Computed values

Zn<sub>3</sub>SeS<sub>2</sub> (Cc), Vac<sub>Zn</sub> center, 4a (0.02, 0.24, 0.5), allowed μ<sub>i</sub> giving the lowest defect ΔH<sub>f</sub>; r2SCAN with HSE06 band edges; charge-state +2 formation energy (E<sub>F</sub> at the VB maximum): 1.77 eV; charge-state +1 formation energy (E<sub>F</sub> at the VB maximum): 2.98 eV; charge-state 0 formation energy (E<sub>F</sub> at the VB maximum): 2.71 eV; charge-state -1 formation energy (E<sub>F</sub> at the VB maximum): 3.02 eV; charge-state -2 formation energy (E<sub>F</sub> at the VB maximum): 4.21 eV
P-6m2 NbN(10-10) on Pnma YAlO3(100); r2SCAN+rVV10 (remark: this method failed a lab check: work of separation); work of separation: 1.28 J/m²
Fe<sub>4</sub>OF<sub>6</sub> (P4<sub>2</sub>/nmc); r2SCAN+U; compression modulus: 126 GPa
LaYRh<sub>4</sub>Sn<sub>2</sub> (P-6m2); r2SCAN; heat of formation: -0.77 eV per atom